Simulation summary

We ran HSE06, as a correction to r2SCAN+rVV10 on the (110) facet of zinc-blende beryllium polonide and found that its surface ionisation energy by HSE06 is 5.03 eV and its surface electron affinity by HSE06 at the most stable face is 2.82 eV.

We ran r2SCAN-L on orthorhombic tridymite (silica) (No. 20) (under an applied pressure of 4.5 GPa) and found that its calculated band gap is 6.20 eV. In experiments on SiO2 (amorphous, fused silica) at ambient pressure, the band gap is 9.0 eV (298 K).